DFT results

Ta7Fe6B8 (P6/m) / PBE / net magnetic moment per formula unit: 0.00 μB
BaCa<sub>2</sub>Co<sub>6</sub>O<sub>12</sub> (P-6) / PBE+U / net magnetic moment per formula unit: 0.00 μB
Ca3VO4 (Cmmm) / PBEsol (remark: not the ground state) / net magnetic moment per formula unit: 2.93 μB
bixbyite-type aluminum oxide / r2SCAN / net magnetic moment per formula unit: 0.00 μB
GaNi (P6/mmm) / r2SCAN / net magnetic moment per formula unit: 0.00 μB
polonium dioxide (PoO<sub>2</sub>) (P-3m1) / r2SCAN+D4 / net magnetic moment per formula unit: 0.00 μB
Al<sub>3</sub>Ca<sub>3</sub>N<sub>5</sub> (P-1) / r2SCAN / net magnetic moment per formula unit: 0.00 μB
rock-salt CsH (Fm-3m) / r2SCAN+rVV10 / net magnetic moment per formula unit: 0.00 μB
TiNiSi-type NbOsSi / r2SCAN / net magnetic moment per formula unit: 0.00 μB
covellite copper monosulfide / SCAN / net magnetic moment per formula unit: 0.00 μB
MnSTe (P-6m2) / r2SCAN+rVV10 (remark: not the ground state) / net magnetic moment per formula unit: 3.03 μB
La<sub>2</sub>LiMnO<sub>6</sub> (Fm-3m) / r2SCAN+U (remark: the magnetic order is undecided) / net magnetic moment per formula unit: 2.0 μB